{"formula": "Co6Al", "sg": "R-3", "xc": "GGA-PBEsol", "remark": "another spin order may be lower", "magnetic moment [μB/formula unit]": 9.13}
{"formula": "Mn4FePtNi4", "sg": "P4mm", "xc": "HSE", "remark": "another spin order may be lower", "net moment per formula unit [μB]": 22.75}
{"formula": "paraelectric LiTaO3", "xc": "r2SCAN+rVV10", "magnetic moment [μB/formula unit]": 0.00}
{"formula": "Ca4NiCo3Si8O24", "sg": "P1", "xc": "r2SCAN+U", "net magnetic moment [μB/formula unit]": 0.00}